crystal & space group & method & result \\
\hline
orthorhombic silver tantalum niobium sulfide Ag$_2$TaNbS$_6$ & Pmc2$_1$, no. 26 & MACE-MPA-0 (machine-learned potential) & cell volume 478.5 Å³; number of formula units Z 2 \\
tetragonal Ga-Mg-Bi compound GaMgBi$_2$ & P4/mmm, no. 123 & r2SCAN & cell volume (4 atoms) 105.0 Å³ \\
Ge6SeTe5 & Cm & PBEsol & conventional cell volume (24 atoms) 609.3 Å³ \\
cubic Ca$_3$Mg$_3$Te$_2$O$_{12}$ & Ia$\bar{3}$d, no. 230 & r2SCAN+rVV10 & volume of the conventional unit cell (Z = 8) 1987 Å³; volume per atom 12.42 Å³ \\
NaSr2CBr & P4mm & PBE & unit cell volume (5 atoms) 153.8 Å³ \\
tetragonal Li$_2$Zn$_3$Ge$_3$O$_4$N$_4$ & P$\bar{4}$, no. 81 & HSE06 & volume of the conventional unit cell (16 atoms) 176.8 Å³; volume per atom 11.05 Å³ \\
monoclinic yttrium gallium nitride YGa$_5$N$_6$ & C2/m, no. 12 & PET-OMat-S (machine-learned potential) & cell volume 257.7 Å³; number of atoms in the cell 24; volume per atom 10.74 Å³ \\
rhombohedral lanthanum copper fluoride LaCuF$_6$ & R$\bar{3}$, no. 148 & PBEsol & unit cell volume (hexagonal axes, 24 atoms) 354.0 Å³ \\
orthorhombic Ti-V compound Ti$_3$V & Cmcm, no. 63 & HSE06 & unit cell volume 258.5 Å³; number of atoms in the cell 16; volume per atom 16.16 Å³ \\
zircon-type calcium chromate & - & r2SCAN & unit cell volume 327.0 Å³; number of atoms in the cell 24 \\
V4Rh5Sb5 & I-4 & r2SCAN & volume of the conventional unit cell (28 atoms) 538.7 Å³ \\
trigonal Re$_3$Se$_4$Te$_2$ & P$\bar{3}$m1, no. 164 & rVV10 & cell volume V (9 atoms) 201.5 Å³ \\
Ca2Zn6In & P-3m1 & r2SCAN & unit cell volume (Z = 1) 174.3 Å³ \\
Zr5AuSn3 & P63/mcm & PBE & unit cell volume (Z = 2) 396.2 Å³; volume per atom 22.01 Å³ \\
monoclinic palladium platinum silicide Pd$_4$Pt$_4$Si & Cm, no. 8 & r2SCAN & volume of the conventional unit cell 265.7 Å³; number of formula units Z 2; volume per atom 14.76 Å³ \\
CuMgOF₂ & P2/m, No. 10 & r2SCAN & unit-cell volume (Z = 16) 853.6 Å³ \\
cubic Li$_3$Sm$_3$Te$_2$O$_{12}$ & Ia$\bar{3}$d, no. 230 & HSE06 & cell volume 1930 Å³; number of atoms in the cell 160; volume per atom 12.06 Å³ \\
FePd9 & P-6m2 & PBE & volume of the conventional unit cell 151.1 Å³; number of atoms in the cell 10; volume per atom 15.11 Å³ \\
orthorhombic Hf-Cr compound HfCr$_2$ & Cmcm, no. 63 & r2SCAN & unit cell volume 756.5 Å³; number of atoms in the cell 48 \\
orthorhombic calcium cadmium zinc oxide CaCdZn$_2$O$_4$ & Amm2, no. 38 & MACE-MPA-0 (machine-learned potential) & unit-cell volume (16 atoms) 247.0 Å³ \\
CaAg3Ga2 & Cmmm & LDA & conventional cell volume 218.9 Å³; number of atoms in the cell 12; volume per atom 18.24 Å³ \\
orthorhombic Li$_2$SiO$_3$ (lithium metasilicate) & Cmc2$_1$, no. 36 & PBEsol & volume of the conventional unit cell 235.9 Å³; number of atoms in the cell 24; volume per atom 9.827 Å³ \\
pyrite-type MnTe2 & Pa-3 & PBEsol & volume of the conventional unit cell 258.0 Å³; number of formula units Z 4 \\
trigonal TlMgSbBr$_6$ & P312, no. 149 & PBEsol & unit-cell volume 305.2 Å³; number of formula units Z 1; volume per atom 33.92 Å³ \\